Crystal, Space group, Theory, Remark, Result
Sn₂GeOsS₄, P1, DFT (r2SCAN), -, volume of the unit cell (Z = 1) 172.5 Å³; volume per atom 21.56 Å³
Mn₂FeAl, Fm3̄m, TM, not the ground state, conventional cell volume (16 atoms) 194.3 Å³; volume per atom 12.14 Å³
RbScSi, P4/nmm, DFT (r2SCAN), -, volume of the unit cell 190.6 Å³; number of formula units Z 2
Pd₅PtSn₈, P2/m, DFT (PBEsol), -, unit cell volume 291.3 Å³; number of atoms in the cell 14
BaPdGe3, I4mm, optB88-vdW, -, unit-cell volume 232.8 Å³; number of formula units Z 2
RhPt2Bi3, P3m1, r²SCAN+D4, -, unit cell volume (6 atoms) 140.6 Å³
InGaAlPTe₃, Cm, vdW-DF3-opt1, -, volume of the unit cell 405.6 Å³; number of atoms in the cell 14
tetraindium triselenide, R3̄m, vdW-DF3-opt1, -, conventional cell volume (hexagonal axes) 542.7 Å³; number of formula units Z 3
Ag₂HgGeSe₄, I4̄, r²SCAN+rVV10, -, volume of the unit cell 418.6 Å³; number of formula units Z 2
thorium monoselenide, P4/nmm, DFT (r2SCAN), -, unit cell volume (Z = 2) 105.3 Å³
K2TlCuBr4, Cmcm, r²SCAN+rVV10, -, cell volume V (Z = 4) 1014 Å³
TaV₅C₆, C2/m, DFT (r2SCAN), -, volume of the unit cell 223.9 Å³; number of formula units Z 2
Zn₃Si₂GeP₆, C2, SevenNet-l3i5 (machine-learned potential), -, unit-cell volume (Z = 2) 473.4 Å³
Lu₃Ni₆Si₂, Im3̄m, DFT (r2SCAN), -, unit-cell volume 634.0 Å³; number of atoms in the cell 44
Zr₅Zn, P6̄2m, hybrid DFT (HSE06), -, unit-cell volume 132.1 Å³; number of atoms in the cell 6; volume per atom 22.02 Å³
SrW₂S₆, C2/m, DFT (r2SCAN), -, unit cell volume 429.4 Å³; number of atoms in the cell 18; volume per atom 23.86 Å³